Calculated properties

With r2SCAN+U with the gap of HSE06, with independent particles, we obtain for Ag2CuFeO4 (P2/m) (gap: HSE06, wavelength: 248, period: 100, width: 30, height: 180) a film's refractive index n at 248 nm of 2.73 and a film's extinction coefficient k at 248 nm of 1.58.
Calculations on Ti2WO6 (Cm) (gap: HSE06, wavelength: 248, period: 100, width: 30, height: 150) with r2SCAN+U with the gap of HSE06, with independent particles yield a film's refractive index n at 248 nm of 2.27 and a film's extinction coefficient k at 248 nm of 1.50.